Simulation summary

Compound & Space group & Method & −ε_1/ε_2 at 633 nm & Fraction of incident sunlight absorbed by an opaque specimen [%] & Visible light transmission (VLT) through a 10 nm film [%] & Width of the energy range where the principal components of Re ε differ in sign [eV] & Average interband ε₂ between 800 and 2500 nm \\
\hline
Pd2RhMgB & P4/mmm & DFT (r2SCAN) & 0.02 & 39 & 15 & 0.00 & 36 \\